r2SCAN predicts that Hf3Se in Cmcm, No. 63 has a lowest optical phonon frequency at Γ (imaginary shown as negative) of 70.14 1/cm.
r2SCAN predicts that LaYRu2Zn in Imm2, No. 44 has an electron occupation of the 5d subshell per lanthanum atom of 2.4, an EF-referenced center of mass of the occupied La 5d partial DOS of -2.24 eV, an electron occupation of the 4f subshell per lanthanum atom of 0.2, an EF-referenced center of mass of the occupied La 4f partial DOS of -1.45 eV, an electron occupation of the 4d subshell per yttrium atom of 2.0 and an EF-referenced center of mass of the occupied Y 4d partial DOS of -2.07 eV.
r2SCAN predicts that ordered Mg0.6Zn0.4 in Immm, No. 71 has a shortest Zn–Zn bond length of 2.47 Å and a nearest-neighbour bond length d(Mg–Zn) of 2.70 Å.
r2SCAN shifted to the HSE06 gap+SOC predicts that Bi2SeS2 in R-3m, No. 166 has a refractive index perpendicular to the c axis at 589 nm of 5.11 and an index of refraction along c at a wavelength of 589 nm of 4.63.
r2SCAN predicts that LaYMn4Si4 in P4/mmm, No. 123 has an electric field gradient Vzz at La of -0.63 ×10²¹ V/m², a La-site field-gradient asymmetry parameter of 0.00, an absolute value of the nuclear quadrupole coupling constant of lanthanum of 3.13 MHz, a maximum lanthanum nuclear quadrupole resonance (NQR) frequency of 0.671 MHz, an electric field gradient Vzz at Y of -2.38 ×10²¹ V/m² and an Y-site field-gradient asymmetry parameter of 0.00.
r2SCAN predicts that La8Au2Si in C2/m, No. 12 has a CIELAB lightness L* of 84, an a* of -1, a CIELAB b* (+ yellow, − blue) of 4 and a CIELAB chroma C* of 4.
r2SCAN predicts that Pb2(BO3)F in P63/m, No. 176 has a shear modulus of elasticity of 19.1 GPa, a Young's modulus E of 48.1 GPa, a Poisson's ratio (μ) of 0.26, a calculated density of 7.26 g cm⁻³, a bulk modulus of 32.5 GPa and a universal anisotropy index A^U of 0.23.
r2SCAN gives CrAu5 in C2/m, No. 12 a magnetic moment of 0.00 μ_B/atom.